{"compound": "Ir2PtNiSi4", "space_group": "Amm2", "method": "PBEsol+DMFT", "largest lasting moment of a d shell in the paramagnet [μB]": 0.021, "largest instantaneous moment of a d shell [μB]": 0.957, "mass enhancement of the quasiparticles": 1.029}
{"compound": "calcite-type gallium orthoborate", "method": "r²SCAN+rVV10", "shear modulus [GPa]": 120, "Young's modulus [GPa]": 304}
{"compound": "Li4Ba3Sb4", "space_group": "Immm", "system": "n-type carriers", "method": "r²SCAN+SOC", "remark": "The undoped crystal's own electrons and holes change the coefficient by 10 μV/K or more up to 10²⁰ per cm³ at 300 K, up to 10²⁰ at 600 K and up to 10²⁰ at 900 K, and the second set's often at heavier doping and lower temperature too. Those values, of which some even have their sign reversed, hang on the overlap, and on giving electrons and holes the same relaxation time. r2SCAN can close a real gap. HSE06 gives these bands a gap of 0.02 eV", "Seebeck coefficient at 600 K (doping 1e+18 per cm³) [μV/K]": 3, "Seebeck coefficient at 600 K (doping 1e+19 per cm³) [μV/K]": 0, "Seebeck coefficient at 600 K (doping 1e+20 per cm³) [μV/K]": -30, "Seebeck coefficient at 600 K (doping 1e+21 per cm³) [μV/K]": -22}
{"compound": "PtIn6Ge2O9", "space_group": "Fm-3m", "system": "Cr on Pt's site", "method": "r²SCAN with HSE06 band edges", "zero phonon line (electron capture at charge 0) [eV]": 1.65, "relaxation energy (electron capture at charge 0) [eV]": 0.42, "mean phonon energy (electron capture at charge 0) [meV]": 50, "lower bound on the Huang Rhys factor (electron capture at charge 0)": 8.4, "classical barrier to nonradiative capture (electron capture at charge 0) [eV]": 0.91, "emission peak if radiative (electron capture at charge 0) [eV]": 1.23}
{"compound": "CaLaMnMoO6", "space_group": "Pc", "method": "r²SCAN+U", "mean Bader basin volume (Ca) [Å³]": 11.8, "mean Bader basin volume (La) [Å³]": 17.6, "mean Bader basin volume (Mn) [Å³]": 9.3, "mean Bader basin volume (Mo) [Å³]": 9.2, "mean Bader basin volume (O) [Å³]": 13.0}
{"compound": "Mg2HgCdTe4", "space_group": "Pmn2_1", "method": "r²SCAN+rVV10", "bulk modulus [GPa]": 40}
{"compound": "YB2C2", "space_group": "P4/mbm", "method": "HSE06+SOC", "undoped Seebeck coefficient (a, 300 K) [μV/K]": -1, "undoped Seebeck coefficient (a, 600 K) [μV/K]": -3, "undoped Seebeck coefficient (a, 900 K) [μV/K]": -5, "undoped Seebeck coefficient (c, 300 K) [μV/K]": -10, "undoped Seebeck coefficient (c, 600 K) [μV/K]": -20, "undoped Seebeck coefficient (c, 900 K) [μV/K]": -27}
{"compound": "Mg5Au4Ge", "space_group": "P4/mmm", "method": "r2SCAN meta-GGA", "bulk modulus [GPa]": 83}
{"compound": "Zn(10-10)–1L-SnSe interface", "method": "r²SCAN+rVV10 with HSE06 band edges", "remark": "this method failed a lab check: a barrier's change between two contacts, against spectra", "electron barrier [eV]": 0.762, "hole barrier [eV]": 0.783}
{"compound": "Y4SnSbSe2", "space_group": "P2/m", "method": "r²SCAN+rVV10", "shear modulus [GPa]": 43.1, "Young's modulus [GPa]": 107, "Poisson ratio": 0.24, "density [g/cm³]": 5.83, "hydrostatic bulk modulus [GPa]": 68.9, "universal anisotropy index": 0.93}
{"compound": "CrRhBr6", "space_group": "C2", "method": "r²SCAN+U+rVV10", "mean on site force constant (Cr) [N/m]": 187, "mean on site force constant (Rh) [N/m]": 272, "mean on site force constant (Br) [N/m]": 99}
{"compound": "Gd3Mn2C6", "space_group": "P63/m", "method": "r2SCAN meta-GGA", "shear modulus [GPa]": 63.3, "Young's modulus [GPa]": 164, "Poisson ratio": 0.29, "density [g/cm³]": 7.47, "hydrostatic bulk modulus [GPa]": 132, "universal anisotropy index": 0.56}
{"compound": "bixbyite diindium trioxide", "system": "Pb-on-In substitution (Pb_In), site 24d at 0.28 0 0.25, in the growth that favours it most", "method": "r²SCAN with HSE06 band edges", "remark": "further charges may be stable", "formation energy with Fermi level at valence band top (charge +1) [eV]": -1.62, "formation energy with Fermi level at valence band top (charge -1) [eV]": 4.01}
{"compound": "AgCoS2", "space_group": "P6_3/mmc", "system": "at 300 K", "method": "r2SCAN meta-GGA", "lattice thermal conductivity within one 100 nm grain (a) [W/(m K)]": 16, "lattice thermal conductivity within one 100 nm grain (b) [W/(m K)]": 16, "lattice thermal conductivity within one 100 nm grain (c) [W/(m K)]": 9.2}
{"compound": "Bi2TeS2", "space_group": "R-3m", "method": "r2SCAN meta-GGA", "formation energy [eV/atom]": -0.4}
{"compound": "TiIr3Al2", "space_group": "P4/mmm", "method": "a learned potential, quasi-harmonic to first order, on a structure that the potential relaxed and DFT didn't", "thermal expansion along c at 300 K by a learned potential [10⁻⁶/K]": 5.7}
{"compound": "Mg14MnGa", "space_group": "P-6m2", "system": "neutral Ga-on-Mg antisite (next to 1 Ga, 10 Mg and 1 Mn), 48-atom cell, from the pure elements", "method": "DFT (PBEsol)", "formation energy [eV]": -0.3}
{"compound": "RbTlSiTe2S", "space_group": "C2/m", "method": "r²SCAN+rVV10", "field gradient Vzz (Si) [×10²¹ V/m²]": 1.94, "field gradient's asymmetry (Si)": 0.80, "field gradient Vzz (S) [×10²¹ V/m²]": -12.3, "field gradient's asymmetry (S)": 0.59, "quadrupole coupling size (S) [MHz]": 20.6, "highest NQR line (S) [MHz]": 10.9}
{"compound": "trirutile-type magnesium ditantalate", "system": "n-type carriers", "method": "r²SCAN+SOC", "Seebeck coefficient at 600 K (doping 1e+18 per cm³) [μV/K]": -734, "Seebeck coefficient at 600 K (doping 1e+19 per cm³) [μV/K]": -536, "Seebeck coefficient at 600 K (doping 1e+20 per cm³) [μV/K]": -337, "Seebeck coefficient at 600 K (doping 1e+21 per cm³) [μV/K]": -141}
{"compound": "Cs2Rb3KF6", "space_group": "C2/m", "method": "r²SCAN shifted to the HSE06 gap", "refractive index at long wavelengths": 1.46, "electronic permittivity": 2.14, "refractive index at 589 nm": 1.47, "birefringence at long wavelengths": 0.001, "birefringence at 589 nm": 0.001, "Abbe number": 85}
{"compound": "CaAlSiO4F", "space_group": "C2/c", "system": "vacant O site (Va_O), site 8f at 0.2 0.43 0.91", "method": "r²SCAN with HSE06 band edges", "remark": "further charges may be stable", "zero phonon line (electron capture at charge +1) [eV]": 3.71, "relaxation energy (electron capture at charge +1) [eV]": 1.67, "mean phonon energy (electron capture at charge +1) [meV]": 70, "lower bound on the Huang Rhys factor (electron capture at charge +1)": 23.9, "classical barrier to nonradiative capture (electron capture at charge +1) [eV]": 0.62, "emission peak if radiative (electron capture at charge +1) [eV]": 2.04}
{"compound": "ZrTa5Ru6", "space_group": "P2/m", "method": "r2SCAN meta-GGA", "mean Bader basin volume (Zr) [Å³]": 11.8, "mean Bader basin volume (Ta) [Å³]": 13.8, "mean Bader basin volume (Ru) [Å³]": 18.5}
{"compound": "Pd3CuAg2", "space_group": "P-3m1", "method": "r2SCAN meta-GGA", "volume [Å³/atom]": 15}
{"compound": "Pd3BBi", "space_group": "Pm-3m", "method": "r2SCAN meta-GGA", "unscreened plasma energy of free electrons [eV]": 5.04, "lowest plasmon [eV]": 13.80, "sunlight absorbed by an opaque piece [%]": 45, "daylight through a 10 nm film [%]": 18, "mean interband ε2 from 800 to 2500 nm": 22}